With PET-MAD-S 1.6 (machine-learned potential), we obtain for Sc$_2$Au$_2$Cd$_3$ (space group R$\bar{3}$m) a volume of the conventional unit cell (hexagonal axes) of 432.5 Å³ and a number of atoms in the cell of 21.
With PBE+U, we obtain for KBaFeO$_3$ (space group Cmce) a volume of the conventional unit cell (48 atoms) of 889.0 Å³.
Calculations on La$_4$FeSb$_2$Se$_{10}$ (space group Pbcm) with r2SCAN+D4 yield a volume of the conventional unit cell (68 atoms) of 1724 Å³.
With DFT (PBEsol), we obtain for ordered Mg$_{0.25}$Zn$_{0.75}$Se$_{0.75}$Te$_{0.25}$ (space group P3m1) a volume of the conventional unit cell of 197.4 Å³ and a number of atoms in the cell of 8.
With r2SCAN meta-GGA, we obtain for Ca2PrRh (space group Cmcm) a volume of the conventional unit cell of 494.1 Å³ and a number of formula units Z of 4.
Calculations on CaZn$_5$ (space group P6/mmm) with MACE-MPA-0 (machine-learned potential) yield a volume of the conventional unit cell (6 atoms) of 106.1 Å³ and a volume per atom of 17.68 Å³.
Calculations on CaMn3SiGe3O12 (space group R-3) with PET-OMat-S (machine-learned potential) (remark: not the ground state) yield a volume of the conventional unit cell (hexagonal axes) of 601.8 Å³ and a number of formula units Z of 3.
With DFT (PBEsol), we obtain for Be3ZnS2Se2 (space group R3m) a volume of the conventional unit cell (hexagonal axes, 24 atoms) of 404.0 Å³.
With r2SCAN meta-GGA, we obtain for ordered CsUHf$_{0.5}$Ti$_{0.5}$Te$_5$ (space group P2/m) a volume of the conventional unit cell (16 atoms) of 571.4 Å³ and a volume per atom of 35.71 Å³.
Calculations on Al$_3$NSb$_2$ (space group I$\bar{4}$m2) with PET-OMAD-S (machine-learned potential) yield a volume of the conventional unit cell of 250.6 Å³ and a number of formula units Z of 2.
With r2SCAN+rVV10, we obtain for RbBr2F (space group P4/mmm) a volume of the conventional unit cell (Z = 1) of 115.1 Å³.
Calculations on NiPd(BO$_3$)$_2$ (space group R$\bar{3}$) with r2SCAN+U yield a volume of the conventional unit cell (hexagonal axes, 30 atoms) of 269.7 Å³.
With r2SCAN meta-GGA, we obtain for MgMn$_7$H$_6$ (space group Fm$\bar{3}$m) a volume of the conventional unit cell (56 atoms) of 507.9 Å³.
With DFT (PBE), we obtain for BaHfCl$_6$ (space group Fddd) a volume of the conventional unit cell (Z = 8) of 2330 Å³ and a volume per atom of 36.41 Å³.
Calculations on wurtzite GaAs (space group P63mc) with DFT (PBEsol) yield a volume of the conventional unit cell of 92.06 Å³ and a number of formula units Z of 2.
With DFT (PBEsol), we obtain for SiW (space group P4/nmm) a volume of the conventional unit cell of 55.62 Å³ and a number of formula units Z of 2.
With r2SCAN meta-GGA, we obtain for ZnCd4Se4S (space group I-4) a volume of the conventional unit cell (20 atoms) of 537.0 Å³ and a volume per atom of 26.85 Å³.
Calculations on sodium chloride (space group R$\bar{3}$m) with DFT (PBEsol) yield a volume of the conventional unit cell (hexagonal axes, 6 atoms) of 131.3 Å³ and a volume per atom of 21.88 Å³.
With r2SCAN meta-GGA, we obtain for LaNi$_2$Ir$_3$ (space group Cm) a volume of the conventional unit cell of 199.9 Å³, a number of atoms in the cell of 12 and a volume per atom of 16.66 Å³.
Calculations on InB2 (space group P6/mmm) with WC yield a volume of the conventional unit cell of 34.47 Å³ and a number of formula units Z of 1.
Calculations on NaCu$_2$SiO$_4$ (space group I$\bar{4}$2m) with r2SCAN meta-GGA yield a volume of the conventional unit cell of 171.7 Å³, a number of formula units Z of 2 and a volume per atom of 10.73 Å³.
Calculations on Li5CuAs2 (space group Pmmn) with r2SCAN+rVV10 yield a volume of the conventional unit cell (16 atoms) of 242.4 Å³ and a volume per atom of 15.15 Å³.
Calculations on lithium gallate (space group I4$_1$/amd) with HSE06 hybrid DFT yield a volume of the conventional unit cell of 138.2 Å³, a number of formula units Z of 4 and a volume per atom of 8.640 Å³.
Calculations on Ta$_2$ZnC (space group R$\bar{3}$m) with r2SCAN+D3(BJ) yield a volume of the conventional unit cell (hexagonal axes, Z = 3) of 168.0 Å³.